First-principles data

Ta3Cr8Al (#156) was studied in DFT (r2SCAN), where its cell volume V (12 atoms) equals 160.7 Å³ and its volume per atom equals 13.39 Å³. Within DFT (r2SCAN), CaCdSiO4 (Pnma) is found to have a cell volume V of 377.4 Å³, a number of atoms in the cell of 28 and a volume per atom of 13.48 Å³. Within r2SCAN+rVV10, RbAcSn2Cl8 (#2) is found to have a cell volume V of 338.0 Å³, a number of atoms in the cell of 12 and a volume per atom of 28.17 Å³. SrCaO2 (P4/mmm) was studied in PET-OMAD-S (machine-learned potential), where its cell volume V (4 atoms) equals 61.19 Å³. KBaIr (#129) was studied in DFT (r2SCAN), where its cell volume V (Z = 2) equals 256.0 Å³ and its volume per atom equals 42.67 Å³. W2Ru3Pt (#1) was studied in MACE-MPA-0 (machine-learned potential), where its cell volume V (Z = 1) equals 89.94 Å³ and its volume per atom equals 14.99 Å³. anatase-type TaNO was studied in DFT-PBEsol, where its cell volume V equals 156.1 Å³, its number of atoms in the cell equals 12 and its volume per atom equals 13.00 Å³. Within DFT (LDA), W4S3Te5 (#156) is found to have a cell volume V of 254.6 Å³ and a number of formula units Z of 1.